Computed values

compound & space group & theory & result \\
\hline
Cu$_{3}$SF & No. 1 & r2SCAN+rVV10 & unit cell volume (80 atoms) 1070 Å³ \\
rutile TiO2 & P42/mnm & rigid-ion Morse (force field) & cell volume 62.80 Å³; number of atoms in the cell 6; volume per atom 10.47 Å³ \\
Ba$_{2}$Zn$_{5}$Sn$_{3}$ & No. 72 & r²SCAN & unit-cell volume (Z = 4) 980.8 Å³; volume per atom 24.52 Å³ \\
TiS$_{2}$ (titanium disulfide) & No. 29 & PET-MAD-S 1.6 (machine-learned potential) & cell volume (12 atoms) 208.5 Å³; volume per atom 17.37 Å³ \\
CoPtPd$_{2}$Ni$_{4}$ & No. 99 & PET-OMat-S (machine-learned potential) & conventional cell volume 101.1 Å³; number of atoms in the cell 8 \\
cubic potassium niobate & - & GGA-PBE & unit-cell volume 64.93 Å³; number of atoms in the cell 5 \\
LiTaSe$_{3}$ & No. 62 & GGA-PBEsol & volume of the conventional unit cell 421.1 Å³; number of atoms in the cell 20; volume per atom 21.06 Å³ \\
Ge$_{2}$As$_{2}$Se$_{5}$ & No. 164 & vdW-DF-cx & volume of the conventional unit cell (9 atoms) 199.6 Å³ \\
4H-silicon carbide & - & SevenNet-0 (machine-learned potential) & volume of the conventional unit cell (Z = 4) 83.97 Å³ \\
Li$_{2}$(NO$_{2}$)(NO$_{3}$) & No. 5 & r2SCAN+D4 & conventional cell volume 184.5 Å³; number of atoms in the cell 18 \\
GeTe2 & P41212 & DFT-LDA & unit-cell volume (12 atoms) 363.5 Å³ \\
In4GaP3As2 & Imm2 & DFT-LDA & unit cell volume (20 atoms) 491.4 Å³ \\